## TaMoO4 (P-421m)
r2SCAN+U results
ρ: 7.85 g/cc
formation energy ΔEcp relative to the most competing phases: -59 meV/atom

## ThRh4B4 (P42/nmc)
r2SCAN results
ρ: 10.51 g/cc
formation energy ΔEcp relative to the most competing phases: 44 meV/atom
cohesive energy: 6.46 eV atom⁻¹
N(EF): 0.35 per eV per atom

## CaNpNi₈B₂ (P6/mmm)
r2SCAN results
ρ: 8.79 g/cc
formation energy ΔEcp relative to the most competing phases: -25 meV/atom
cohesive energy: 5.02 eV atom⁻¹
N(EF): 0.42 per eV per atom

## RhPtSn (Pnma)
r2SCAN results
ρ: 14.10 g/cc
formation energy ΔEcp relative to the most competing phases: 32 meV/atom
cohesive energy: 5.16 eV atom⁻¹
N(EF): 0.52 per eV per atom

## Li₄Y₂GaSi (Pmma)
PBE results
ρ: 2.99 g/cc
cohesive energy: 3.11 eV atom⁻¹
N(EF): 0.71 per eV per atom

## NbCo₃B₂ (P6/mmm)
PBE results
ρ: 8.13 g/cc
formation energy ΔEcp relative to the most competing phases: 22 meV/atom
cohesive energy: 6.18 eV atom⁻¹
N(EF): 0.49 per eV per atom

## sodium bismuth titanate (R3)
r2SCAN+rVV10 results
ρ: 6.06 g/cc
formation energy ΔEcp relative to the most competing phases: 11 meV/atom
cohesive energy: 5.76 eV atom⁻¹
observed: Na0.5Bi0.5TiO3 (alloy, rhombohedral perovskite, R3c): density 6.01 g/cm³ (ceramic, X-ray density, powder XRD Rietveld)

## Na₂MgIn₃ (P4/mmm)
PBE results
ρ: 4.42 g/cc
formation energy ΔEcp relative to the most competing phases: 14 meV/atom
cohesive energy: 1.89 eV atom⁻¹
N(EF): 0.43 per eV per atom

## K₂HgTe₂ (Ibam)
r2SCAN results
ρ: 4.57 g/cc
formation energy ΔEcp relative to the most competing phases: -44 meV/atom
cohesive energy: 2.25 eV atom⁻¹

## PdAuSn3Bi3 (R3m)
r2SCAN results
ρ: 9.64 g/cc
formation energy ΔEcp relative to the most competing phases: 64 meV/atom
cohesive energy: 3.12 eV atom⁻¹
N(EF): 0.41 per eV per atom

## vacancy-ordered double perovskite cesium hafnium bromide
r2SCAN+rVV10 results
ρ: 4.91 g/cc
formation energy ΔEcp relative to the most competing phases: -103 meV/atom
cohesive energy: 3.82 eV atom⁻¹

## HfWAs₄ (Cm)
r2SCAN+rVV10 results
ρ: 10.11 g/cc
formation energy ΔEcp relative to the most competing phases: 9 meV/atom
cohesive energy: 5.05 eV atom⁻¹
N(EF): 0.02 per eV per atom

## LaTiTaO6 (P312)
r2SCAN results
ρ: 6.32 g/cc
formation energy ΔEcp relative to the most competing phases: 21 meV/atom
cohesive energy: 7.19 eV atom⁻¹

## RbNb₃O₂N₄ (Immm)
r2SCAN results
ρ: 4.86 g/cc
formation energy ΔEcp relative to the most competing phases: 23 meV/atom
cohesive energy: 6.08 eV atom⁻¹

## defect chalcopyrite CdIn2Se4 (I-4)
r2SCAN+rVV10 results
ρ: 5.46 g/cc
formation energy ΔEcp relative to the most competing phases: -25 meV/atom
cohesive energy: 3.20 eV atom⁻¹
observed: density 5.54 g/cm³ (β)

## Na₂CoTe₂F (P3̄m1)
r2SCAN+rVV10 results
ρ: 5.31 g/cc
formation energy ΔEcp relative to the most competing phases: 130 meV/atom
cohesive energy: 3.41 eV atom⁻¹
N(EF): 0.17 per eV per atom